DFT results

With DFT-r2SCAN, we obtain for SnAg2CaS4 [I-42m] a conventional cell volume (16 atoms) of 409.5 Å³.
With DFT-PBE, we obtain for monoclinic MoRb2O4 a conventional cell volume (28 atoms) of 598.9 Å³ and a volume per atom of 21.39 Å³.
Calculations on MnCo3Ga4 [P4/mmm] with DFT-PBEsol yield a conventional cell volume (8 atoms) of 94.20 Å³ and a volume per atom of 11.78 Å³.
With DFT-r2SCAN, we obtain for BiIn3Cu4 [C2/m] a conventional cell volume (32 atoms) of 613.4 Å³ and a volume per atom of 19.17 Å³.
With DFT-PBEsol, we obtain for Cs2MnF2Br4 [I4/mmm] a conventional cell volume of 545.3 Å³ and a number of atoms in the cell of 18.
Calculations on CoIrBaB2 [I-4m2] with DFT-HSE06 yield a conventional cell volume (10 atoms) of 164.5 Å³ and a volume per atom of 16.45 Å³.
Calculations on FrCs3Br4 [Cmmm] with DFT-PBEsol yield a conventional cell volume (Z = 2) of 756.3 Å³ and a volume per atom of 47.27 Å³.
Calculations on Mn2PdNiSb2 [P-62m] with DFT-PBEsol yield a conventional cell volume (Z = 3) of 299.0 Å³.